At the DFT (LDA) level, YCa2Se3 [C2/m] shows a cell volume (Z = 2) of 281.9 Å³. At the DFT (LDA) level, GaAlInAs2Sb [Cm] shows a cell volume of 623.1 Å³ and a number of formula units Z of 4. At the DFT-HSE06 level, Sn4TiO10 [P-421m] shows a cell volume of 350.1 Å³ and a number of formula units Z of 2. According to HSE12s, RuLaSi3 [I4mm] has a cell volume (10 atoms) of 177.9 Å³. According to DFT-r2SCAN, Cd5Na3K2O5F5 [P4mm] has a cell volume of 276.0 Å³, a number of formula units Z of 1 and a volume per atom of 13.80 Å³. According to DFT-r2SCAN, ZnPt3Sr2 [P63/mmc] has a cell volume (Z = 2) of 239.8 Å³ and a volume per atom of 19.98 Å³. At the MACE-MPA-0 (machine-learned potential) level, Mo4Zr [I4/m] shows a cell volume (Z = 2) of 167.2 Å³. At the DFT-r2SCAN level, Hf5Al3 [I4/mcm] (remark: doubtful) shows a cell volume (32 atoms) of 631.0 Å³ and a volume per atom of 19.72 Å³. At the DFT-PBE level, ScLa2S3 [Immm] shows a cell volume of 276.3 Å³, a number of formula units Z of 2 and a volume per atom of 23.02 Å³. According to DFT-r2SCAN, Ga3Al2N3As2 [C2] has a cell volume (Z = 2) of 294.2 Å³. According to WC, PtV [Pm-3m] has a cell volume (Z = 1) of 29.51 Å³. According to SevenNet-0 (machine-learned potential), HgBaGe [P63/mmc] has a cell volume of 189.3 Å³ and a number of formula units Z of 2.